First-principles data

## CuCsSe2 (space group #63)
LDA results
unit cell volume: 562.6 Å³
number of formula units Z: 4
volume per atom: 35.16 Å³